First-principles data

Formula & Symmetry & System & experiment & Functional & Result \\
\hline
B$_4$Ca$_2$Co$_2$IrRh$_2$ & Fmmm & - & - & DFT (r2SCAN) & energy above hull 41 meV/atom; cohesive energy 5.66 eV/atom; states at Fermi level 0.41 per eV per atom; unenhanced Sommerfeld coefficient 10.6 mJ/(mol K²); density 7.48 g/cm³; formation energy with spin-orbit coupling -0.528 eV/atom \\
B20 manganese monosilicide (MnSi) & P2$_1$3 & - & Sommerfeld coefficient = 36.4 mJ/(mol K²) (heat capacity) & PBEsol+DMFT & electronic heat capacity coefficient γ 12.780 mJ/(mol K²) \\
PtRh2Al4 & Cmmm & - & - & PBEsol+DMFT & electronic heat capacity coefficient γ 5.257 mJ/(mol K²) \\
RuN$_2$ (ruthenium dinitride) & Pnnm & at 6 GPa & - & PBEsol+DMFT & electronic heat capacity coefficient γ 3.090 mJ/(mol K²) \\
FeRh$_2$S$_4$ & P-1 & -1% uniaxial strain along [001] & - & PBEsol+DMFT & electronic heat capacity coefficient γ 20.419 mJ/(mol K²) \\
BaBr$_6$Cs$_3$Rb$_2$ & C2/m & - & - & r2SCAN+rVV10 & energy above hull 69 meV/atom; cohesive energy 3.20 eV/atom; states at Fermi level 0.36 per eV per atom; unenhanced Sommerfeld coefficient 10.2 mJ/(mol K²); density 3.83 g/cm³ \\
(C8H14N2)Br2 & P-1 & - & - & r2SCAN+rVV10 & vibrational entropy (50 K) 44 J/(mol K); vibrational entropy (100 K) 107 J/(mol K); vibrational entropy (200 K) 205 J/(mol K); vibrational entropy (298 K) 283 J/(mol K); vibrational entropy (600 K) 489 J/(mol K); vibrational entropy (1000 K) 710 J/(mol K) \\
Ba4Ag & Pm-3m & - & - & DFT (r2SCAN) & energy above hull 37 meV/atom; cohesive energy 2.27 eV/atom; states at Fermi level 0.71 per eV per atom; unenhanced Sommerfeld coefficient 8.35 mJ/(mol K²); density 3.69 g/cm³ \\